Simulation summary

Calculations on δ-Y2S3 in P21/m with r2SCAN, averaged at 300 K yield an average hole effective mass of 1.31 mₑ.